DFT results

* AgAuCdSiS₄ (space group No. 82): Hartree-Fock unit cell volume 399.9 Å³, number of atoms in the cell 16, volume per atom 24.99 Å³
* Na₂BeSe₂ (space group No. 115): DFT (r2SCAN) cell volume V (5 atoms) 98.70 Å³
* Cd₂Hg₂ZnTe₅ (space group No. 119): Stillinger-Weber (force field) unit-cell volume 653.2 Å³, number of formula units Z 2
* Co2VO5 (space group C2/m): r2SCAN+U unit-cell volume (Z = 4) 399.0 Å³
* antifluorite Li₆CoO₄: PBEsol+U cell volume V 200.3 Å³, number of formula units Z 2
* CoNi₃ (space group No. 166): DFT-PBEsol unit-cell volume (hexagonal axes) 124.7 Å³, number of formula units Z 3, volume per atom 10.39 Å³
* MgSn18S41 (space group P1): r2SCAN+rVV10 cell volume 1534 Å³, number of atoms in the cell 60
* TaGaSeCl₄ (space group No. 5): rev-vdW-DF2 conventional cell volume 368.3 Å³, number of atoms in the cell 14, volume per atom 26.30 Å³
* Cs₂SnBr₆ (space group No. 225): DFT-PBE unit cell volume 1426 Å³, number of atoms in the cell 36, volume per atom 39.62 Å³
* Ti5VRh6 (space group Immm): DFT (r2SCAN) cell volume (Z = 2) 347.6 Å³
* Ba3Sb2B4Se10 (space group C2): r2SCAN+rVV10 cell volume V (Z = 2) 1048 Å³
* SrLa₂InN (space group No. 123): DFT (r2SCAN) unit cell volume (5 atoms) 138.6 Å³, volume per atom 27.71 Å³